DFT results

Pr2Co2GaC [Immm], gap: HSE06 | an index that was given by hand (remark: with an index that was given by hand) | mask's difference in best focus between two pitches 13.0 nm | thickness for an optical density of 3 at 193 nm 53 nm | contrast of the mask's dense lines 92.3 % | film's refractive index n at 193 nm 1.05 | film's extinction coefficient k at 193 nm 2.12
ZnGa2Te4 [P-42m] | HSE06 + SOC | undoped conductivity over relaxation time (a, 600 K) 0.00010 ×10¹⁸ per Ω m s | undoped conductivity over relaxation time (a, 900 K) 0.0076 ×10¹⁸ per Ω m s | undoped conductivity over relaxation time (c, 600 K) 0.00012 ×10¹⁸ per Ω m s | undoped conductivity over relaxation time (c, 900 K) 0.0086 ×10¹⁸ per Ω m s
monoclinic iron scandium selenide (FeScSe3) [C2/m, No. 12] | r2SCAN+rVV10 | volume 24.0 Å³ per atom
SrHgTc2O8 [P-3m1] | r2SCAN+rVV10 | computed least direct gap with spin-orbit coupling 1.94 eV
rhombohedral intermetallic Rh3ZnIn3(01-12) surface [R-3m, No. 166], half a layer of RhZnIn termination above Rh2In2 | r2SCAN | tensile surface stress averaged over directions 1.8 N/m
trigonal palladium germanide (Pd2Ge) [P31m, No. 157], As-on-Pd substitution (As_Pd) (11-fold site), on 1 of 18 sublattice sites | r2SCAN | density of states within about 0.4 eV of the Fermi level 0.231 states/eV per atom
orthorhombic calcium tin nitride (Ca8SnN2) [Immm, No. 71] | r2SCAN+rVV10 | electrons per atom (filled shells, Sn 5s) 1.7 | band centre from the Fermi level (filled shells, Sn 5s) -6.98 eV | electrons per atom (filled shells, Sn 5p) 4.5 | band centre from the Fermi level (filled shells, Sn 5p) -1.48 eV | electrons per atom (filled shells, N 2p) 4.9 | band centre from the Fermi level (filled shells, N 2p) -2.54 eV
TaRh2Pt [P4/mmm] | r2SCAN | mean Bader basin volume (Ta) 12.0 Å³ | mean Bader basin volume (Rh) 14.9 Å³ | mean Bader basin volume (Pt) 17.2 Å³
orthorhombic HfSrO3 [Pnma, No. 62], at a temperature of 300 K | r2SCAN | cubic forces at classical thermal displacements percent of harmonic 14 | four phonon percent of heat carrying phonons scattering 10 | tunnelling percent of conductivity 12
monoclinic C5H8NO3PS [P2_1/c, No. 14] | r2SCAN+rVV10 | nearest neighbours (H–O) 0.99 Å | nearest neighbours (H–N) 1.06 Å | nearest neighbours (C–H) 1.08 Å | nearest neighbours (P–O) 1.52 Å | nearest neighbours (P–S) 1.98 Å
orthorhombic perovskite HfBaS3 | r2SCAN | shear modulus 31.9 GPa | Young's modulus 80.2 GPa | Poisson ratio 0.26 | density 5.59 g/cm³ | hydrostatic bulk modulus 53.8 GPa | universal anisotropy index 0.93
LaNiCuIn5 [Imm2] | r2SCAN | quadrupole coupling size (Ni) 1.39 MHz | highest NQR line (Ni) 0.709 MHz | field gradient Vzz (Cu) 1.27 ×10²¹ V/m² | field gradient's asymmetry (Cu) 0.07 | quadrupole coupling size (Cu) 6.75 MHz | highest NQR line (Cu) 3.38 MHz